Calculations on LaRu2GaGe in I4mm with PBEsol yield a net moment per formula unit of 0.00 μB. Calculations on Pb3O2(SeO3) in Cmc2_1 with PBE yield a net moment per formula unit of 0.00 μB. Calculations on Ti2TaGe2 in P4/mbm with r2SCAN yield a net moment per formula unit of 0.00 μB. With r2SCAN, we obtain for ScCoPdIn in F-43m a net moment per formula unit of 0.00 μB. Calculations on EuBeF4 in Cmcm with PBE yield a net moment per formula unit of 7.00 μB. Calculations on LiCa2Cu2 in Cmmm with PBEsol yield a net moment per formula unit of 0.00 μB. With PBE+U, we obtain for Cr2RhP2O10 in P2_1/c (remark: another spin order may be lower) a net moment per formula unit of 5.00 μB. With r2SCAN, we obtain for CeFeSi in P4/nmm a net moment per formula unit of 0.00 μB. Calculations on Lu3CdC2 in P63/mmc with r2SCAN yield a net moment per formula unit of 0.00 μB. With r2SCAN+U, we obtain for BaLa2Co3O9 in Cm a net moment per formula unit of 0.00 μB. Calculations on Cs2CoCl5F in I4mm with WC (remark: another spin order may be lower) yield a net moment per formula unit of 0.98 μB. With r2SCAN+rVV10, we obtain for ZnBe4Te5 in I-4m2 a net moment per formula unit of 0.00 μB. With PBEsol, we obtain for ZrTaCoSi2 in F222 (remark: another spin order may be lower) a net moment per formula unit of 1.56 μB. With PBEsol, we obtain for Au4Be3 in Im-3m a net moment per formula unit of 0.00 μB. With PBEsol+SOC, we obtain for Ca4MnHgO6 in C2/m (remark: another spin order may be lower) a net moment per formula unit of 4.98 μB. Calculations on SrZnNiF6 in P-31c with r2SCAN+U yield a net moment per formula unit of 2.00 μB. With rVV10, we obtain for Sc3Co2Pd in P4/mmm a net moment per formula unit of 0.95 μB. Calculations on MgHf6B8C3 in P-3m1 with r2SCAN+rVV10 yield a net moment per formula unit of 0.00 μB. Calculations on PbRhF6 in R-3m with TM (remark: another spin order may be lower) yield a net moment per formula unit of 1.00 μB. With r2SCAN, we obtain for Cu2SiSe3 in Cc a net moment per formula unit of 0.00 μB. Calculations on Fe3As in Pm-3n with r2SCAN yield a net moment per formula unit of 7.99 μB. Calculations on Ta4Fe3 in P6/mmm with v2-sregTM yield a net moment per formula unit of 4.35 μB. Calculations on diarsenic triselenide in P2_1/m with r2SCAN+D4 yield a net moment per formula unit of 0.00 μB. With PBEsol+U, we obtain for Eu2Mg4AgAu in Amm2 (remark: another spin order may be lower) a net moment per formula unit of 14.56 μB.